| Compound | Space group | Method | Opposite-spin valence band edge below the VBM [eV] | Spin splitting between the conduction band edges [eV] |
|---|---|---|---|---|
| LaPu2O6 | #8 | r2SCAN+U | 0.72 | 1.38 |